Computed values

Calculations on rhombohedral BiGaF6 (bismuth gallium fluoride) [R-3] with hybrid DFT (HSE06) yield a min. optical phonon freq. at Γ (imag. as negative) of 73.76 cm⁻¹. With r2SCAN + SOC, we obtain for CB electrons in monoclinic NiN2Se2 [C2/m] (remark: The undoped crystal's own electrons and holes change the coefficient by 10 μV/K or more up to 10²⁰ per cm³ at 300 K, up to 10²¹ at 600 K and up to 10²¹ at 900 K, and the second set's often at heavier doping and lower temperature too. Those values hang on the gap, and on giving electrons and holes the same relaxation time. r2SCAN usually makes a gap too narrow. HSE06 gives these bands a gap of 0.30 eV) a peak thermoelectric power factor per relaxation time at 300 K of 45 ×10¹⁰ W/(m K² s), a peak thermoelectric power factor per relaxation time at 600 K of 92 ×10¹⁰ W/(m K² s) and a peak thermoelectric power factor per relaxation time at 900 K of 100 ×10¹⁰ W/(m K² s). Calculations on trigonal SnPbSi (tin lead silicide) [P-3m1] with DFT (LDA) (remark: without LO-TO splitting) yield a highest phonon wavenumber at q = 0 (without LO–TO splitting) of 318 cm⁻¹. With hybrid DFT (HSE06), we obtain for hexagonal americium trichloride [P63/m] a calculated direct band gap of 2.70 eV. Calculations on a manganese-on-chromium substitution in tetragonal Ta3W4Cr intermetallic [P4/mmm] (1/4 substitution) with hybrid DFT (HSE06) yield a substitution energy E_sub of 0.80 eV. With r2SCAN+rVV10 shifted to the HSE06 gap, we obtain for orthorhombic CsAuThSe3 (cesium gold thorium selenide) [Cmcm] a calculated onset energy in excess of the band gap E_g of 0.23 eV, a threshold energy for direct absorption of 10 per micrometer of 3.16 eV, a coefficient of direct absorption for 589 nm light of 0.00 per μm and an ideal solar cell efficiency η (thickness L = 0.5 μm, direct absorption) of 9.6 %. With DFT (r2SCAN), we obtain for monoclinic CaPu4O12 (calcium plutonium oxide) [C2/m] a m*_DOS (electrons) of 9.3 m_0, an effective conduction band density of states (300 K) of 7.2e+20 cm^-3, an energy separation to the next conduction band of the same spin of 0.11 eV, a m_h* of 6.6 m_0, a hole density-of-states effective mass of 7.5 m_0 and a valence band effective density of states N_v at 300 K of 5.1e+20 cm^-3. Calculations on Ca3SbAs [Pmmn] with r2SCAN+rVV10 yield a ΔH_f of -1.30 eV/atom.